DFT results

1. monoclinic GaISe (No. 11): rVV10 lowest optical phonon at the zone centre (negative if imaginary) 36.88 cm⁻¹